Simulation summary

## TiO2(B), +1% uniaxial strain along [001]
PET-OMAD-S (machine-learned potential) results
elastic strain energy: 0.704 meV per atom
axial stress under uniaxial loading (tensile positive): 1.941 GPa

## β-InSe, +0.5% uniaxial strain along [11-20]
r2SCAN+D4 results
elastic strain energy: 0.136 meV per atom
axial stress under uniaxial loading (tensile positive): 0.292 GPa

## CrMn3Ni2 (Amm2, #38), +2.4% biaxial strain in the (001) plane
MEAM (force field) results
elastic strain energy: 8.694 meV per atom
mean in-plane stress σ_∥ (positive = tensile): 4.712 GPa

## AgGaGeSe4 (I-4, #82), +2.4% uniaxial strain along [100], other dimensions held
r2SCAN results
elastic strain energy: 2.267 meV per atom
axial stress under uniaxial loading (tensile positive): 1.169 GPa

## CH3F2NOS (P-1, #2), -2% biaxial strain in the (100) plane
r2SCAN+D4 results
elastic strain energy: 0.510 meV per atom
mean in-plane stress σ_∥ (positive = tensile): -0.360 GPa

## MgPd3Cu2 (P-3m1, #164), +4.5% biaxial strain in the (10-10) plane, other dimensions held
PET-OMAD-S (machine-learned potential) results
elastic strain energy: 50.06 meV per atom
mean in-plane stress σ_∥ (positive = tensile): 11.60 GPa

## LuGa2Al2 (I4/mmm, #139), -1% biaxial strain in the (001) plane
CHGNet 0.3.0 (machine-learned potential) results
elastic strain energy: 0.671 meV per atom
mean in-plane stress σ_∥ (positive = tensile): -0.531 GPa

## TlPtBiO6 (P312), +1.6% biaxial strain in the (10-10) plane
PET-MAD-S 1.6 (machine-learned potential) results
elastic strain energy: 3.891 meV per atom
mean in-plane stress σ_∥ (positive = tensile): 2.869 GPa

## VCo3 (Pm-3m, #221), +2.4% biaxial strain in the (001) plane
PET-OMat-S (machine-learned potential) results
elastic strain energy: 11.44 meV per atom
mean in-plane stress σ_∥ (positive = tensile): 6.641 GPa

## CdSnZn2Te4 (I-4), +1.5% uniaxial strain along [001], other dimensions held
vdW-DF2 results
elastic strain energy: 0.905 meV per atom
axial stress under uniaxial loading (tensile positive): 0.495 GPa

## MgCdPbZnSe4 (I-4, #82), -1% uniaxial strain along [110]
PBEsol results
elastic strain energy: 0.116 meV per atom
axial stress under uniaxial loading (tensile positive): -0.133 GPa

## HgHfCl6 (R-3), +1.5% uniaxial strain along [0001]
PBEsol results
elastic strain energy: 0.614 meV per atom
axial stress under uniaxial loading (tensile positive): 0.525 GPa